First-principles data

Calculations on tetragonal NiZnGa (space group P4/nmm) with r2SCAN+rVV10 yield a total magnetic moment per formula unit of 0.00 μB. With r2SCAN+U, we obtain for orthorhombic Ti₂VO₆ (space group Pmn2₁) a total magnetic moment of 0.00 μB per formula unit. Calculations on orthorhombic SrMg₁₄FeO₁₆ (space group Pmmm) with r2SCAN+U yield a net magnetic moment of 0.00 μB per formula unit. Calculations on triclinic Bi₈MoSb₃S₁₆Br₄ (space group P1̄) with r2SCAN+rVV10 yield a total moment μ_tot of 0.00 μB per formula unit. With PBE+D3(BJ), we obtain for trigonal VNb₃S₄Se₄ (space group P3̄m1) (remark: another spin order may be lower) a net moment of 0.7 μB/formula unit. With r2SCAN meta-GGA, we obtain for rhombohedral CoMnFeTaO₆ (space group R3) a magnetic moment of 0.00 μB per formula unit. With HSE06 hybrid DFT, we obtain for trigonal LiMg₄GaO₆ (space group P3₁12) a total magnetic moment per formula unit of 0.00 μB. Calculations on cubic MgCd₃Se₄ (space group P4̄3m) with r2SCAN meta-GGA yield a magnetic moment of 0.00 μB/formula unit. With DFT (PBE), we obtain for orthorhombic MnNiP (space group Pnma) (remark: other calculations of this phase find no net moment) a magnetic moment of 2.00 μB/formula unit. With optB88-vdW, we obtain for SrCaRuCuO6 (space group R3) (remark: another spin order may be lower) a net magnetic moment per f.u. of 1.00 μ_B. Calculations on monoclinic Cu₂Mo₂S₅ (space group P2₁/c) with r2SCAN+rVV10 yield a total magnetic moment per formula unit of 0.00 μB. With r2SCAN meta-GGA, we obtain for HgSn4Se4 (space group I-42m) a net magnetic moment per f.u. of 0.00 μ_B. Calculations on orthorhombic NaSr₆Nb₁₆O₃₂ (space group Pmm2) with r2SCAN meta-GGA yield a total moment μ_tot of 0.00 μB per formula unit. Calculations on MgCd2ZnTe4 (space group I-4) with r2SCAN+rVV10 yield a net moment per formula unit of 0.00 μB. Calculations on tetragonal MoRu₂Pd₂Be₃ (space group P4/mmm) with r2SCAN meta-GGA yield a total magnetic moment of 0.00 μB per formula unit. With revPBE+D3, we obtain for tetragonal TmNi₂B₂C (space group I4/mmm) (remark: 4f moments left out) a magnetic moment of 0.00 μB/formula unit.